## rhombohedral Pt1 Se6 Ti3 (space group R-3)
r²SCAN results
mean imaginary dielectric constant ε₂ due to interband transitions at wavelengths of 800 to 2500 nm: 26

## Zr2Co3Pt (space group R-3m)
r²SCAN results
mean imaginary dielectric constant ε₂ due to interband transitions at wavelengths of 800 to 2500 nm: 49

## tetragonal Ga1 Hf1 Pt1 Ru1 (space group I-4m2)
r²SCAN results
mean imaginary dielectric constant ε₂ due to interband transitions at wavelengths of 800 to 2500 nm: 10

## LaY2Pt4 (space group Immm)
r²SCAN results
mean imaginary dielectric constant ε₂ due to interband transitions at wavelengths of 800 to 2500 nm: 29

## tetragonal Ge2 Ir2 U1 (space group P4/nmm)
r²SCAN results
mean imaginary dielectric constant ε₂ due to interband transitions at wavelengths of 800 to 2500 nm: 37

## orthorhombic Co1 Ir1 Pd1 (space group Pmmn)
r²SCAN results
mean imaginary dielectric constant ε₂ due to interband transitions at wavelengths of 800 to 2500 nm: 78

## orthorhombic Ca1 La1 Pd1 Zn1 (space group Amm2)
r²SCAN results
mean imaginary dielectric constant ε₂ due to interband transitions at wavelengths of 800 to 2500 nm: 47

## monoclinic Ir1 La4 Rh1 Se2 (space group P2/m)
r²SCAN+rVV10 results
mean imaginary dielectric constant ε₂ due to interband transitions at wavelengths of 800 to 2500 nm: 6.2

## tetragonal Au1 Ba4 Ir1 (space group I4/mcm)
r²SCAN results
mean imaginary dielectric constant ε₂ due to interband transitions at wavelengths of 800 to 2500 nm: 28

## tetragonal Co1 Ga5 Rh4 (space group P4/mmm)
r²SCAN results
mean imaginary dielectric constant ε₂ due to interband transitions at wavelengths of 800 to 2500 nm: 28

## orthorhombic La3 Pt5 Si1 (space group Imma)
r²SCAN results
mean imaginary dielectric constant ε₂ due to interband transitions at wavelengths of 800 to 2500 nm: 36

## trigonal Au1 Rh3 Zr2 (space group P-3m1)
r²SCAN results
mean imaginary dielectric constant ε₂ due to interband transitions at wavelengths of 800 to 2500 nm: 34

## orthorhombic Au5 Sr3 (space group Cmcm)
r²SCAN results
mean imaginary dielectric constant ε₂ due to interband transitions at wavelengths of 800 to 2500 nm: 31

## monoclinic Ag6 Au1 Pt2 (space group C2/m)
r²SCAN results
mean imaginary dielectric constant ε₂ due to interband transitions at wavelengths of 800 to 2500 nm: 29

## Ni5Pt (space group Cmmm)
r²SCAN results
mean imaginary dielectric constant ε₂ due to interband transitions at wavelengths of 800 to 2500 nm: 35

## orthorhombic Ni1 Pt4 V1 (space group Cmmm)
r²SCAN results
mean imaginary dielectric constant ε₂ due to interband transitions at wavelengths of 800 to 2500 nm: 67

## tetragonal H1 P1 Pa1 Ru1 (space group P4/nmm)
r²SCAN results
mean imaginary dielectric constant ε₂ due to interband transitions at wavelengths of 800 to 2500 nm: 23

## tetragonal Mn3 Pt1 (space group P-4m2)
r²SCAN results
mean imaginary dielectric constant ε₂ due to interband transitions at wavelengths of 800 to 2500 nm: 25

## orthorhombic WB
r²SCAN results
mean imaginary dielectric constant ε₂ due to interband transitions at wavelengths of 800 to 2500 nm: 32

## orthorhombic Cu1 Ga1 V2 (space group Pmmm)
r²SCAN results
mean imaginary dielectric constant ε₂ due to interband transitions at wavelengths of 800 to 2500 nm: 22

## monoclinic Bi2 Ir3 S2 (space group C2/m)
r²SCAN results
mean imaginary dielectric constant ε₂ due to interband transitions at wavelengths of 800 to 2500 nm: 20

## tetragonal Ge1 La2 Pt4 Sb3 (space group P-4m2)
r²SCAN results
mean imaginary dielectric constant ε₂ due to interband transitions at wavelengths of 800 to 2500 nm: 24

## Nb2Ga3Al4 (space group C2/m)
r²SCAN results
mean imaginary dielectric constant ε₂ due to interband transitions at wavelengths of 800 to 2500 nm: 20

## monoclinic Ag2 Bi2 Pd5 (space group C2/m)
r²SCAN results
mean imaginary dielectric constant ε₂ due to interband transitions at wavelengths of 800 to 2500 nm: 42